DFT results

[r2SCAN] TiVMn2 (space group P4/mmm): density of states at the Fermi level = 0.79 per eV per atom